Computed values

## anti-ThCr2Si2-type Gd2BiO2, +0.5% [001] uniaxial strain
BEEF-vdW results
magnetic moment per atom: 2.79 μB per atom

## MnPt5 [Cmmm, No. 65]
SCAN+rVV10 results
magnetic moment per atom: 0.86 μB per atom

## ScAl2N3 [Cmc21]
r2SCAN meta-GGA results
magnetic moment per atom: 0.00 μB per atom

## MnAu9Ni2 [P4/mmm]
r2SCAN meta-GGA results
magnetic moment per atom: 0.37 μB per atom

## Co3Ni [P-6m2, No. 187], biaxial ε∥ = +1%, (0001) plane
DFT (PBEsol) results
magnetic moment per atom: 1.39 μB per atom

## KLiMnO2 [C2/m, No. 12], FM spin arrangement
DFT (PBEsol) results
magnetic moment per atom: 1.00 μB per atom

## La2MnZnAs2S2 [P-4m2, No. 115], biaxial ε∥ = +1%, (100) plane
DFT (PBEsol) results
magnetic moment per atom: 0.00 μB per atom

## MgAl2SnS5 [P-3m1, No. 164]
r2SCAN+rVV10 results
magnetic moment per atom: 0.00 μB per atom

## Ti5Co8Ir2In5 [I4/m]
r2SCAN meta-GGA results
magnetic moment per atom: 0.00 μB per atom

## Fe4Al11 [P-1, No. 2]
r2SCAN meta-GGA results
magnetic moment per atom: 0.20 μB per atom

## Ba3Ir2O7 [I4/mmm, No. 139]
r2SCAN meta-GGA results
remark: the magnetic order is undecided
magnetic moment per atom: 0.00 μB per atom

## Ge3Te4 [R-3m, No. 166]
HSEsol results
magnetic moment per atom: 0.00 μB per atom